formula  symmetry  system  theory  result
UBiTe  P4/nmm  point defect Vac_U^×, 24 atoms per supercell  r²SCAN  density of states within about 0.4 eV of the Fermi energy 0.970 states/eV per atom; spin polarisation in the vicinity of the Fermi level 80.01 %; M_tot per cell 17.79 Bohr magnetons; largest on-site spin moment 2.580 Bohr magnetons
Nb2GaC MAX phase  P63/mmc  Au substituting for Nb, 25% Au  HSE  density of states within about 0.4 eV of the Fermi energy 0.347 states/eV per atom
IrNiRu2Cu2  C2/m  -  r²SCAN  density of states within about 0.4 eV of the Fermi energy 0.994 states/eV per atom
Pd2AuSnSb  P3m1  point defect Al_Sn, 1 out of 6  HSE12s  density of states within about 0.4 eV of the Fermi energy 0.281 states/eV per atom